First-principles data

AgCd2GaS4 in #121
functional: DFT (r2SCAN)
energy above hull (E_hull): 1 meV per atom
E_coh: 3.18 eV atom⁻¹
volumetric mass density: 4.70 g/cc
experiment: AgCd2GaS4 (orthorhombic, Pmn21): density 4.7557 g/cm³ (X-ray density)

NaPbYBr6 in #163
functional: r2SCAN+rVV10
energy above hull (E_hull): 21 meV per atom
E_coh: 3.62 eV atom⁻¹
volumetric mass density: 4.51 g/cc
DFT+SOC formation energy: -1.642 eV atom⁻¹

Ca3Mg2V3O12 in #142
functional: r2SCAN+U
energy above hull (E_hull): 0.0 meV per atom
volumetric mass density: 3.56 g/cc

CeSCl in #14
functional: r2SCAN+rVV10
energy above hull (E_hull): 10 meV per atom
E_coh: 5.47 eV atom⁻¹
volumetric mass density: 4.17 g/cc
experiment: CeSCl (orthorhombic, α-CeSI type, Pbca): density 4.33 g/cm³ (X-ray density, X-ray powder diffraction)

AlOF in Pnma
functional: DFT (r2SCAN)
energy above hull (E_hull): 35 meV per atom
E_coh: 5.96 eV atom⁻¹
volumetric mass density: 3.33 g/cc

Cs4SrHg3F12 in #229
functional: DFT (r2SCAN)
energy above hull (E_hull): 12 meV per atom
E_coh: 3.39 eV atom⁻¹
volumetric mass density: 6.07 g/cc
DFT+SOC formation energy: -2.560 eV atom⁻¹

TlMn(SeO4)2 in #12
functional: DFT (r2SCAN)
energy above hull (E_hull): 68 meV per atom
E_coh: 3.78 eV atom⁻¹
volumetric mass density: 4.75 g/cc
DFT+SOC formation energy: -1.002 eV atom⁻¹

Rb2LiIrF6 in #225
functional: DFT (r2SCAN)
energy above hull (E_hull): 8 meV per atom
E_coh: 4.10 eV atom⁻¹
volumetric mass density: 5.74 g/cc
DFT+SOC formation energy: -2.568 eV atom⁻¹

CsCaNpCl6 in P-31c
functional: r2SCAN+rVV10
energy above hull (E_hull): 88 meV per atom
E_coh: 4.29 eV atom⁻¹
volumetric mass density: 3.18 g/cc
DFT+SOC formation energy: -2.472 eV atom⁻¹

platinum monobromide in #166
functional: r2SCAN+rVV10
energy above hull (E_hull): 0.0 meV per atom
E_coh: 4.04 eV atom⁻¹
volumetric mass density: 10.37 g/cc
DFT+SOC formation energy: -0.207 eV atom⁻¹

K2ZnSiSe4 in #70
functional: r2SCAN+rVV10
energy above hull (E_hull): 6 meV per atom
E_coh: 3.44 eV atom⁻¹
volumetric mass density: 3.60 g/cc

PbTh(AsO4)2 in #12
functional: DFT (r2SCAN)
energy above hull (E_hull): 35 meV per atom
E_coh: 5.17 eV atom⁻¹
volumetric mass density: 6.04 g/cc
DFT+SOC formation energy: -2.034 eV atom⁻¹

Ba3SrSi2O8 in P-3m1
functional: DFT (r2SCAN)
energy above hull (E_hull): 43 meV per atom
E_coh: 6.09 eV atom⁻¹
volumetric mass density: 5.06 g/cc

orthorhombic potassium perchlorate
functional: DFT (r2SCAN)
energy above hull (E_hull): 28 meV per atom
E_coh: 2.99 eV atom⁻¹
volumetric mass density: 2.57 g/cc
experiment: density 2.527 g/cm³ (291 K)

Sr3SeS2 in #164
functional: r2SCAN+rVV10
energy above hull (E_hull): 5 meV per atom
E_coh: 4.90 eV atom⁻¹
volumetric mass density: 3.98 g/cc

Mg(ClO4)2·2H2O in #12
functional: r2SCAN+rVV10
energy above hull (E_hull): 47 meV per atom
E_coh: 3.27 eV atom⁻¹
volumetric mass density: 2.37 g/cc

AgC2N5 in #14
functional: DFT (r2SCAN)
energy above hull (E_hull): 481 meV per atom
E_coh: 4.78 eV atom⁻¹
volumetric mass density: 3.25 g/cc

RhAsS in #31
functional: DFT (r2SCAN)
energy above hull (E_hull): 33 meV per atom
E_coh: 4.47 eV atom⁻¹
volumetric mass density: 6.90 g/cc
experiment: RhAsS (pyrite type, Pa-3): density 7.22 g/cm³ (298 K, X-ray density)

AgCuZnSiTe4 in I-4
functional: r2SCAN+rVV10
energy above hull (E_hull): 28 meV per atom
E_coh: 3.16 eV atom⁻¹
volumetric mass density: 5.80 g/cc
DFT+SOC formation energy: -0.172 eV atom⁻¹

Rb2MgGeCl6 in #225
functional: r2SCAN+rVV10
energy above hull (E_hull): 41 meV per atom
E_coh: 3.44 eV atom⁻¹
volumetric mass density: 3.01 g/cc

Rb3DyHo2S6 in #12
functional: r2SCAN+rVV10
remark: 4f levels left out
energy above hull (E_hull): 0.0 meV per atom
volumetric mass density: 4.89 g/cc

MnFeSiO4 in Pnma
functional: r2SCAN+U
energy above hull (E_hull): 0.0 meV per atom
volumetric mass density: 4.23 g/cc
experiment: density 4.249 g/cm³ (olivine, 298 K, X-ray diffraction)

Sr3VN3 in #63
functional: DFT (r2SCAN)
energy above hull (E_hull): 65 meV per atom
E_coh: 4.58 eV atom⁻¹
volumetric mass density: 4.52 g/cc

MnSb2H4F16 in #2
functional: r2SCAN+U+rVV10
energy above hull (E_hull): 0.0 meV per atom
volumetric mass density: 3.72 g/cc
DFT+SOC formation energy: -2.266 eV atom⁻¹